Calculated properties

According to r2SCAN meta-GGA, Fe$_{58}$B$_{26}$Zr$_{11}$Mo$_{5}$ glass (remark: a learned potential made the glass) has a harmonic specific heat at 100 K of 0.214 J/g·K, a harmonic specific heat at 150 K of 0.304 J/g·K, a harmonic specific heat at 200 K of 0.360 J/g·K, a harmonic specific heat at 250 K of 0.397 J/g·K, a harmonic specific heat at 300 K of 0.421 J/g·K and a harmonic specific heat at 400 K of 0.451 J/g·K. At the r2SCAN+rVV10 level, Ta$_{2}$O$_{5}$–La$_{2}$O$_{3}$ glass (75 mol% Ta$_{2}$O$_{5}$, 25 mol% La$_{2}$O$_{3}$) (remark: a learned potential made the glass) shows a harmonic specific heat at 100 K of 0.133 J/g·K, a harmonic specific heat at 150 K of 0.192 J/g·K, a harmonic specific heat at 200 K of 0.237 J/g·K, a harmonic specific heat at 250 K of 0.271 J/g·K, a harmonic specific heat at 300 K of 0.296 J/g·K and a harmonic specific heat at 400 K of 0.329 J/g·K. At the r2SCAN+rVV10 level, amorphous Sn69Zn31 oxide (remark: a learned potential made the glass) shows a harmonic specific heat at 100 K of 0.172 J/g·K, a harmonic specific heat at 150 K of 0.253 J/g·K, a harmonic specific heat at 200 K of 0.316 J/g·K, a harmonic specific heat at 250 K of 0.363 J/g·K, a harmonic specific heat at 300 K of 0.397 J/g·K and a harmonic specific heat at 400 K of 0.441 J/g·K. At the r2SCAN+rVV10 level, In$_{2}$O$_{3}$-MgO glass (molar ratio 83.5:16.5) (remark: a learned potential made the glass) shows a harmonic specific heat at 100 K of 0.167 J/g·K, a harmonic specific heat at 150 K of 0.245 J/g·K, a harmonic specific heat at 200 K of 0.304 J/g·K, a harmonic specific heat at 250 K of 0.345 J/g·K, a harmonic specific heat at 300 K of 0.375 J/g·K and a harmonic specific heat at 400 K of 0.411 J/g·K. At the r2SCAN+rVV10 level, Si$_{0.81}$B$_{0.19}$O$_{1.74}$N$_{0.11}$ glass (remark: a learned potential made the glass) shows a harmonic specific heat at 100 K of 0.262 J/g·K, a harmonic specific heat at 150 K of 0.413 J/g·K, a harmonic specific heat at 200 K of 0.543 J/g·K, a harmonic specific heat at 250 K of 0.654 J/g·K, a harmonic specific heat at 300 K of 0.750 J/g·K and a harmonic specific heat at 400 K of 0.899 J/g·K. At the r2SCAN+rVV10 level, HfO$_{2}$–La$_{2}$O$_{3}$–SrO glass (69.9 mol% HfO$_{2}$, 20.5 mol% La$_{2}$O$_{3}$, 9.6 mol% SrO) (remark: a learned potential made the glass) shows a harmonic specific heat at 500 K of 0.337 J/g·K and a harmonic specific heat at 600 K of 0.346 J/g·K. At the r2SCAN+rVV10 level, B$_{2}$O$_{3}$-Al$_{2}$O$_{3}$ glass (molar ratio 58:42) (remark: a learned potential made the glass) shows a harmonic specific heat at 500 K of 1.13 J/g·K and a harmonic specific heat at 600 K of 1.21 J/g·K. According to r2SCAN meta-GGA, W$_{74}$Ni$_{26}$ glass (remark: a learned potential made the glass) has a harmonic specific heat at 100 K of 0.111 J/g·K, a harmonic specific heat at 150 K of 0.136 J/g·K, a harmonic specific heat at 200 K of 0.147 J/g·K, a harmonic specific heat at 250 K of 0.153 J/g·K, a harmonic specific heat at 300 K of 0.157 J/g·K and a harmonic specific heat at 400 K of 0.160 J/g·K. At the r2SCAN+rVV10 level, Al$_{2}$O$_{3}$–BaO–SiO$_{2}$–SrO glass (37 mol% Al$_{2}$O$_{3}$, 34.2 mol% BaO, 21.9 mol% SiO$_{2}$, 6.8 mol% SrO) (remark: a learned potential made the glass) shows a harmonic specific heat at 500 K of 0.638 J/g·K and a harmonic specific heat at 600 K of 0.668 J/g·K. According to r2SCAN+rVV10, amorphous As18Se82 (remark: a learned potential made the glass) has a harmonic specific heat at 500 K of 0.313 J/g·K and a harmonic specific heat at 600 K of 0.315 J/g·K. According to r2SCAN+rVV10, amorphous C70H30 at 1.951 g/cm³ (remark: a learned potential made the glass) has a harmonic specific heat at 100 K of 0.195 J/g·K, a harmonic specific heat at 150 K of 0.364 J/g·K, a harmonic specific heat at 200 K of 0.546 J/g·K, a harmonic specific heat at 250 K of 0.731 J/g·K, a harmonic specific heat at 300 K of 0.914 J/g·K and a harmonic specific heat at 400 K of 1.25 J/g·K. At the r2SCAN+rVV10 level, GeO$_{2}$-Al$_{2}$O$_{3}$-La$_{2}$O$_{3}$ glass (molar ratio 91.9:5.4:2.7) (remark: a learned potential made the glass) shows a harmonic specific heat at 100 K of 0.218 J/g·K, a harmonic specific heat at 150 K of 0.316 J/g·K, a harmonic specific heat at 200 K of 0.392 J/g·K, a harmonic specific heat at 250 K of 0.453 J/g·K, a harmonic specific heat at 300 K of 0.501 J/g·K and a harmonic specific heat at 400 K of 0.569 J/g·K. At the r2SCAN+rVV10 level, Hf$_{0.38}$Zr$_{0.29}$La$_{0.21}$Mg$_{0.12}$O$_{0.89}$N$_{0.59}$ glass (remark: a learned potential made the glass) shows a harmonic specific heat at 500 K of 0.375 J/g·K and a harmonic specific heat at 600 K of 0.387 J/g·K. At the r2SCAN+rVV10 level, O$_{66.67}$Si$_{33.33}$ glass (remark: a learned potential made the glass) shows a harmonic specific heat at 100 K of 0.254 J/g·K, a harmonic specific heat at 150 K of 0.404 J/g·K, a harmonic specific heat at 200 K of 0.532 J/g·K, a harmonic specific heat at 250 K of 0.639 J/g·K, a harmonic specific heat at 300 K of 0.731 J/g·K and a harmonic specific heat at 400 K of 0.871 J/g·K. According to r2SCAN+rVV10, B$_{36}$Si$_{64}$ glass (density 2.424 g/cm³) (remark: a learned potential made the glass) has a harmonic specific heat at 100 K of 0.283 J/g·K, a harmonic specific heat at 150 K of 0.468 J/g·K, a harmonic specific heat at 200 K of 0.617 J/g·K, a harmonic specific heat at 250 K of 0.731 J/g·K, a harmonic specific heat at 300 K of 0.816 J/g·K and a harmonic specific heat at 400 K of 0.927 J/g·K. According to r2SCAN+rVV10, ZrO$_{2}$-SiO$_{2}$-HfO$_{2}$ glass (molar ratio 57:26:17) (remark: a learned potential made the glass) has a harmonic specific heat at 100 K of 0.168 J/g·K, a harmonic specific heat at 150 K of 0.263 J/g·K, a harmonic specific heat at 200 K of 0.338 J/g·K, a harmonic specific heat at 250 K of 0.395 J/g·K, a harmonic specific heat at 300 K of 0.439 J/g·K and a harmonic specific heat at 400 K of 0.497 J/g·K. At the r2SCAN+rVV10 level, HfO$_{2}$–La$_{2}$O$_{3}$–SiO$_{2}$ glass (64.8 mol% HfO$_{2}$, 11.7 mol% La$_{2}$O$_{3}$, 23.5 mol% SiO$_{2}$) (remark: a learned potential made the glass) shows a harmonic specific heat at 500 K of 0.374 J/g·K and a harmonic specific heat at 600 K of 0.388 J/g·K.